hexagonal gallium mononitride, beryllium-indium pair (Beᵢ–In_Ga) by HSE06 => net spin moment (charge +2) 0 μB
hexagonal lanthanum sesquioxide, vacancy-zirconium pair (Vac_La–Zr_La) by HSE06 (remark: the host may rearrange around Zr_La–v_La(+1)) => net spin moment (charge +1) 1 μB
wurtzite aluminium nitride, hydrogen-gallium pair (Hᵢ–Ga_Al) by HSE06 => net spin moment (charge +1) 0 μB, net spin moment (charge -1) 0 μB